Formula, Symmetry, Theory, ⟨ε_2^inter⟩ (800–2500 nm)
hafnium niobium gallium carbide HfNb3Ga2C2, P3m1, DFT-r2SCAN, 30
intermetallic Sr2InAl3, Cm, DFT-r2SCAN, 26
AgAu2GeTe4, I-42m, r2SCAN+rVV10, 10
Y8Ga3Te4S, R-3m, r2SCAN+rVV10, 22
strontium calcium zinc nitride Sr2CaZnN, P4/mmm, r2SCAN+rVV10, 13
ZrFeSi2, Pnma, DFT-r2SCAN, 20
gold antimonide Au3Sb, Pnma, DFT-r2SCAN, 69
magnesium manganese ruthenium carbide MgMn2RuC, P4/mmm, DFT-r2SCAN, 24
hafnium titanium nitride HfTi3N2, C2/m, DFT-r2SCAN, 33
intermetallic V5Mo, P-3m1, DFT-r2SCAN, 63
ScZr2Ni3, P4/mmm, DFT-r2SCAN, 24
Sc4SnCBi, Cmcm, DFT-r2SCAN, 17